{"compound": "Zr4NbTe4", "space_group": "I4/m", "method": "r²SCAN", "DOS at E_F [per eV per atom]": 0.46}
{"compound": "NiO", "space_group": "R-3m", "system": "+1.5% uniaxial strain parallel to [1-100]", "method": "GGA-PBEsol", "mean transverse strain ε_trans [%]": -0.563}
{"compound": "Ga4Ir3Mn", "space_group": "Im-3m", "method": "BEEF-vdW", "remark": "not the ground state", "volume [Å³ per atom]": 14.1}
{"compound": "Rh7Co", "space_group": "Fm-3m", "method": "GGA-PBEsol", "remark": "not the ground state", "DOS near E_F (about ±0.2 eV) [states/eV per atom]": 1.351, "spin polarization around the Fermi energy [%]": 4.37, "G_H [GPa]": 163.6, "isotropic Young's modulus in the Voigt–Reuss–Hill (VRH) scheme [GPa]": 410.6, "single-crystal elastic constant C11 [GPa]": 433.6, "single-crystal elastic constant C12 [GPa]": 201.3}
{"compound": "AuCsSe3", "space_group": "C2/c", "method": "r2SCAN+rVV10", "ΔH_f [eV atom⁻¹]": -0.56}
{"compound": "Mg6CoSn2", "space_group": "P-62m", "method": "r²SCAN", "nearest-neighbour Mg–Co distance [Å]": 2.62, "nearest-neighbour Mg–Sn distance [Å]": 3.06}
{"compound": "GaPd6Nb", "space_group": "P4/mmm", "method": "WC", "remark": "doubtful: it includes the strain energy of another functional's geometry", "ΔH_f [eV atom⁻¹]": -0.51}
{"compound": "NaSi", "space_group": "C2/c", "system": "holes", "method": "r2SCAN with spin–orbit coupling", "Seebeck coefficient at 600 K and a carrier concentration of 1e+18 cm⁻³ [uV/K]": 678, "Seebeck coefficient at 600 K and a carrier concentration of 1e+19 cm⁻³ [uV/K]": 480, "Seebeck coefficient at 600 K and a carrier concentration of 1e+20 cm⁻³ [uV/K]": 283, "Seebeck coefficient at 600 K and a carrier concentration of 1e+21 cm⁻³ [uV/K]": 107}
{"compound": "Ru3PuBa4O12", "space_group": "R-3m", "method": "HSE", "computed energy gap [eV]": 0.92}
{"compound": "Al2BaSb2O7", "space_group": "R32", "method": "r²SCAN", "nearest-neighbour Al–O distance [Å]": 1.72, "nearest-neighbour Sb–O distance [Å]": 1.96, "nearest-neighbour Ba–O distance [Å]": 2.79}
{"compound": "δ-Gd2Si2O7", "space_group": "Pnma", "system": "O 1s XPS peak, reference: IrO2, in space group 136", "method": "r²SCAN", "E_B referred to the valence-band maximum (VBM) [eV]": 528.57, "core-electron binding energy shift (ΔCEBE) [eV]": -1.43, "core-level shift in the initial-state approximation [eV]": -3.81, "final-state relaxation component of ΔBE [eV]": 2.39}
{"compound": "ZnCN2", "space_group": "I-42d", "system": "Cr on Zn's site", "method": "HSE", "luminescence band width at 300 K for capture of an electron by the defect with charge +1 [eV]": 0.72}
{"compound": "Ce(HCO2)3", "space_group": "R3m", "method": "r2SCAN+U", "m_e*[001] [m₀]": 23}
{"compound": "CsLiMgS2", "space_group": "I-4m2", "method": "r2SCAN+rVV10", "valence-band separation E_v1 − E_v2 [eV]": 0.00}
{"compound": "Bi2AgSe3Cl", "space_group": "P2_1/m", "method": "r2SCAN+rVV10", "mean Bader basin volume V_Bader of Ag [Å³]": 18.5, "mean Bader basin volume V_Bader of Bi [Å³]": 24.0, "mean Bader basin volume V_Bader of Se [Å³]": 27.8, "mean Bader basin volume V_Bader of Cl [Å³]": 28.2}
{"compound": "ordered Mg0.75Zn0.25O", "space_group": "P-43m", "method": "r²SCAN", "largest longitudinal piezoelectric stress constant [C m⁻²]": 0.89, "largest longitudinal piezoelectric modulus d [pC/N]": 5.5, "max. shear d coefficient [pC/N]": 9.5, "magnitude of the hydrostatic piezoelectric strain constant [pC/N]": 0.0, "maximum longitudinal piezoelectric voltage coefficient [mV m/N]": 87.1, "max. thickness-mode k² [%]": 5.6}